First-principles data

Compound  Space group  System  Functional  Net magnetic moment [μB/atom]
Ni5Au3  #119  spins ferromagnetic  vdW-DF-C09  0.3
TiGaBiS5  #62  -  r2SCAN+rVV10  0.0